DFT results

Mo5RuPtAl (Pmm2), Ag atom occupying a Pt lattice site, 1 of 4 replaced
functional: WC
DOS within ~0.4 eV of E_F: 0.626 states/eV per atom

Zr4SiC2 (Cmcm), Cl atom occupying a C lattice site, 1 of 8 replaced
functional: r²SCAN+SOC
DOS within ~0.4 eV of E_F: 0.422 states/eV per atom

Mg5IrPt4 (P4/mmm), neutral Ir vacancy, 40-atom cell
functional: HSE06
DOS within ~0.4 eV of E_F: 0.240 states/eV per atom

Ca3Mg2Al7 (C2/m), Hg atom occupying an Al lattice site (6-fold site), 1 of 21 replaced
functional: LDA
DOS within ~0.4 eV of E_F: 0.418 states/eV per atom

Zr4SnSe6Te4 (P3m1)
functional: r2SCAN
DOS within ~0.4 eV of E_F: 0.189 states/eV per atom

Zr3SnTe8 (P63mc), neutral Zr interstitial, 24-atom cell
functional: vdW-DF-cx
DOS within ~0.4 eV of E_F: 0.412 states/eV per atom

V8Se3S (I4mm)
functional: r2SCAN
DOS within ~0.4 eV of E_F: 0.730 states/eV per atom

Ta2CSe2 (C2/m)
functional: LDA
DOS within ~0.4 eV of E_F: 0.214 states/eV per atom

CuInSn (R-3m), neutral vacant Cu site, 24-atom supercell
functional: HSE06
DOS within ~0.4 eV of E_F: 0.348 states/eV per atom

L12 Pt3Sn, Ti atom occupying a Sn lattice site, 1 of 8 replaced
functional: PBEsol
DOS within ~0.4 eV of E_F: 0.363 states/eV per atom

Hf4GaSe8 (F-43m), on the lattice of Hf4GaS8
functional: PBEsol
DOS within ~0.4 eV of E_F: 0.345 states/eV per atom

Sr3Al2Si2 (Immm), Sn atom occupying a Si lattice site, 25% Sn substitution
functional: r2SCAN
DOS within ~0.4 eV of E_F: 0.293 states/eV per atom

Ti2AlN (R3m)
functional: BLYP
DOS within ~0.4 eV of E_F: 0.467 states/eV per atom

Hf3V2Se9Te (P3m1), neutral Te-on-vanadium antisite defect (next to 3 Se and 3 Te), 45-atom supercell
functional: rVV10
remark: doubtful
DOS within ~0.4 eV of E_F: 0.401 states/eV per atom
spin polarization around the Fermi energy: 61.53 %
net spin magnetization integrated over the cell: 5.489 μB

Ta3B2 (P4/mbm), Au atom occupying a Ta lattice site (12-fold site), 1 of 18 replaced
functional: r²SCAN+SOC
DOS within ~0.4 eV of E_F: 0.281 states/eV per atom

Ba2Au5Ag5 (Pmmm), Ca atom occupying a Ba lattice site (next to 12 Ag and 6 Au), 1 of 4 replaced
functional: HSE06
DOS within ~0.4 eV of E_F: 0.324 states/eV per atom